Calculated properties

r2SCAN+rVV10 predicts that Li2MgF4 in P4122, no. 91 has a conventional cell volume of 275.8 Å³, a number of atoms in the cell of 28 and a volume per atom of 9.850 Å³.
r2SCAN+U predicts that BaLa2MnO6 in C2/m, no. 12 has a unit cell volume (Z = 4) of 650.0 Å³.